Simulation summary

We ran DFT-r2SCAN on V2PrK2RbO8 (#164) (remark: 4f levels left out) and found that its calculated least direct gap is 3.88 eV.